{"compound": "HfSc2O5", "space_group": "Cmcm", "method": "r2SCAN", "volume of the unit cell [Å³]": 428.9, "number of atoms in the cell": 32}
{"compound": "GaAlSSe2", "space_group": "Cc", "method": "r2SCAN", "volume of the unit cell [Å³]": 485.8, "number of atoms in the cell": 20, "volume per atom [Å³]": 24.29}
{"compound": "CrCaO3", "space_group": "Pnma", "method": "r2SCAN", "volume of the unit cell [Å³]": 208.8, "number of formula units Z": 4}
{"compound": "AlScO3", "space_group": "P63/mmc", "method": "HSE06", "volume of the unit cell (Z = 2) [Å³]": 103.1}
{"compound": "In2SbAs", "space_group": "P-4m2", "method": "PET-MAD-S 1.6 (machine-learned potential)", "volume of the unit cell [Å³]": 252.4, "number of formula units Z": 2, "volume per atom [Å³]": 31.55}
{"compound": "CsSbSeTe", "space_group": "R3m", "method": "PET-OMAD-S (machine-learned potential)", "volume of the unit cell (hexagonal axes, Z = 3) [Å³]": 418.4, "volume per atom [Å³]": 34.87}
{"compound": "Cr2NaCs3O8", "space_group": "P-3m1", "method": "r2SCAN", "volume of the unit cell [Å³]": 267.4, "number of formula units Z": 1}
{"compound": "AlYO3", "space_group": "R32", "method": "MACE-MPA-0+D3(BJ) (machine-learned potential)", "volume of the unit cell (hexagonal axes, 30 atoms) [Å³]": 345.3, "volume per atom [Å³]": 11.51}
{"compound": "PdRb2Br4", "space_group": "C2/m", "method": "r2SCAN", "volume of the unit cell [Å³]": 514.5, "number of formula units Z": 2}
{"compound": "Al10Co2NbTaTi2", "space_group": "I4/mmm", "method": "MACE-MPA-0 (machine-learned potential)", "volume of the unit cell [Å³]": 487.9, "number of formula units Z": 2}
{"compound": "Os2CaAs2", "space_group": "I4/mmm", "method": "r2SCAN", "volume of the unit cell (10 atoms) [Å³]": 183.0}
{"compound": "VNaN2", "space_group": "R-3m", "method": "r2SCAN+rVV10", "volume of the unit cell (hexagonal axes) [Å³]": 121.0, "number of atoms in the cell": 12}